First-principles data

When tetragonal Pb$_{2}$Cd$_{2}$Se$_{3}$S (No. 139) is calculated with MACE-MPA-0 (machine-learned potential), the volume of the unit cell is 420.7 Å³ and the number of atoms in the cell is 16.